Calculated properties

CrGeSbO₆ [P4₂nm] was studied in r2SCAN+U, where its C11 equals 305 GPa, its C12 equals 195 GPa, its C13 equals 153 GPa, its C33 equals 515 GPa, its C44 equals 133 GPa and its C66 equals 237 GPa.
magnesium diselenite (MgSe₂O₅) [Pbcn] was studied in r2SCAN, where its C11 equals 115 GPa, its C12 equals 37.6 GPa, its C13 equals 49.4 GPa, its C22 equals 135 GPa, its C23 equals 38.8 GPa and its C33 equals 82.3 GPa.
ureyite (CrNaSi₂O₆) was studied in r2SCAN+U, where its C11 equals 231 GPa, its C12 equals 93.4 GPa, its C13 equals 59.8 GPa, its C22 equals 225 GPa, its C23 equals 72.0 GPa and its C33 equals 305 GPa.
Within r2SCAN+U, TaCrPdO₆ [P4₂nm] is found to have a C11 of 285 GPa, a C12 of 220 GPa, a C13 of 167 GPa, a C33 of 445 GPa, a C44 of 113 GPa and a C66 of 226 GPa.
Within r2SCAN+rVV10, C12H12Cl3N2Sb [P-1] is found to have a C24 of 0.9 GPa, a C25 of -1.1 GPa, a C26 of 16.1 GPa, a C34 of 0.1 GPa, a C35 of -0.2 GPa and a C36 of -3.7 GPa.
aluminum thiophosphate (AlPS₄) [I222] was studied in r2SCAN+rVV10, where its C11 equals 131 GPa, its C12 equals 0.2 GPa, its C13 equals 8.2 GPa, its C22 equals 13.8 GPa, its C23 equals 11.0 GPa and its C33 equals 15.1 GPa.
Within r2SCAN, W₃Nb [Immm] is found to have a C44 of 151 GPa, a C55 of 110 GPa and a C66 of 114 GPa.
Y3Au4Ga7 [C2/m] was studied in r2SCAN, where its C11 equals 149 GPa, its C12 equals 69.4 GPa, its C13 equals 62.5 GPa, its C22 equals 178 GPa, its C23 equals 67.4 GPa and its C33 equals 175 GPa.
V₃BaO₈ [P2₁/m] was studied in r2SCAN+U, where its C11 equals 145 GPa, its C12 equals 65.1 GPa, its C13 equals 26.5 GPa, its C22 equals 178 GPa, its C23 equals 46.2 GPa and its C33 equals 97.4 GPa.
Within r2SCAN+U, FeB4O7 [P21/m] is found to have a C44 of 128 GPa, a C55 of 100 GPa, a C66 of 137 GPa, a C15 of -35.4 GPa, a C25 of -7.3 GPa and a C35 of -3.8 GPa.
double perovskite MoMnBa₂O₆ [Fm3̄m] was studied in r2SCAN+U, where its C11 equals 208 GPa, its C12 equals 96.2 GPa and its C44 equals 78.5 GPa.
SnAg₅Sc₆ [Immm] was studied in r2SCAN, where its C11 equals 144 GPa, its C12 equals 75.7 GPa, its C13 equals 42.6 GPa, its C22 equals 114 GPa, its C23 equals 71.4 GPa and its C33 equals 140 GPa.
Within r2SCAN, ZnCa₄O₅ [I4] is found to have a C16 of 12.9 GPa.
Within r2SCAN, Pd₄Sr₂GeSi₃ [P4̄m2] is found to have a C11 of 161 GPa, a C12 of 54.9 GPa, a C13 of 85.2 GPa, a C33 of 140 GPa, a C44 of 51.8 GPa and a C66 of 26.3 GPa.
Within r2SCAN+rVV10, MnGeSe₃ [P2₁/m] is found to have a C46 of -2.1 GPa.
Within r2SCAN, Mg(NO3)2 [Pa-3] is found to have a C11 of 51.1 GPa, a C12 of 38.2 GPa and a C44 of 21.2 GPa.
Within r2SCAN, Sc₈C₃OS₄ [R3̄m] is found to have a C11 of 262 GPa, a C12 of 71.0 GPa, a C13 of 70.2 GPa, a C33 of 255 GPa, a C44 of 104 GPa and a C14 of -9.1 GPa.
Within r2SCAN, Ti₅In₂N₃ [R3̄m] is found to have a C11 of 308 GPa, a C12 of 70.7 GPa, a C13 of 112 GPa, a C33 of 288 GPa, a C44 of 110 GPa and a C14 of -2.5 GPa.
CuSeS [Pmn2₁] was studied in r2SCAN, where its C11 equals 110 GPa, its C12 equals 59.3 GPa, its C13 equals 51.6 GPa, its C22 equals 94.4 GPa, its C23 equals 71.4 GPa and its C33 equals 145 GPa.
Ga₂Cu₃Pt₄ [C2/m] was studied in r2SCAN, where its C11 equals 277 GPa, its C12 equals 191 GPa, its C13 equals 141 GPa, its C22 equals 298 GPa, its C23 equals 151 GPa and its C33 equals 295 GPa.
La₆CS₅ [C2/m] was studied in r2SCAN, where its C46 equals 23.9 GPa.
Within r2SCAN, Ca3Cu8Ag [R3m] is found to have a C11 of 118 GPa, a C12 of 65.7 GPa, a C13 of 62.4 GPa, a C33 of 120 GPa, a C44 of 23.1 GPa and a C14 of 1.3 GPa.
Within r2SCAN, SrBON [P21/c] is found to have a C44 of 33.0 GPa, a C55 of 44.0 GPa, a C66 of 43.9 GPa, a C15 of 27.8 GPa, a C25 of 14.5 GPa and a C35 of 19.4 GPa.
Within r2SCAN, dinickel silicide (Ni₂Si) [Pnma] is found to have a C11 of 251 GPa, a C12 of 163 GPa, a C13 of 157 GPa, a C22 of 377 GPa, a C23 of 175 GPa and a C33 of 362 GPa.
Within r2SCAN, Sr2LaCu3O6 [P4/mmm] is found to have a C11 of 223 GPa, a C12 of 91.7 GPa, a C13 of 54.9 GPa, a C33 of 193 GPa, a C44 of 21.0 GPa and a C66 of 70.6 GPa.
MoAgF₆ [P1̄] was studied in r2SCAN+U, where its C11 equals 20.7 GPa, its C12 equals 8.4 GPa, its C13 equals 11.4 GPa, its C22 equals 19.0 GPa, its C23 equals 13.0 GPa and its C33 equals 20.3 GPa.
Within r2SCAN+U, CaMnF5 [C2/c] is found to have a C44 of 29.0 GPa, a C55 of 51.9 GPa, a C66 of 11.5 GPa, a C15 of 51.2 GPa, a C25 of -27.1 GPa and a C35 of -15.4 GPa.
KSe₃ [C2] was studied in r2SCAN+rVV10 and r2SCAN, where its C44 equals 3.3 GPa, its C55 equals 8.1 GPa, its C66 equals 2.9 GPa, its C15 equals -8.0 GPa, its C25 equals -1.4 GPa and its C35 equals -3.4 GPa.
Within r2SCAN, titanium dioxide-II [Pbcn] is found to have a C11 of 344 GPa, a C12 of 174 GPa, a C13 of 183 GPa, a C22 of 321 GPa, a C23 of 147 GPa and a C33 of 393 GPa.
Within r2SCAN+rVV10, CH₁₀AlFN₂O₆P₂ [Cmcm] is found to have a C11 of 105 GPa, a C12 of 35.6 GPa, a C13 of 38.0 GPa, a C22 of 30.1 GPa, a C23 of 17.6 GPa and a C33 of 114 GPa.
BaAl2Ge2 [Pnma] was studied in r2SCAN, where its C44 equals 36.5 GPa, its C55 equals 36.3 GPa and its C66 equals 44.8 GPa.
ordered Sr₀.₅Ca₀.₅As [P6̄2m] was studied in r2SCAN+rVV10, where its C11 equals 85.9 GPa, its C12 equals 33.0 GPa, its C13 equals 26.0 GPa, its C33 equals 92.1 GPa and its C44 equals 31.8 GPa.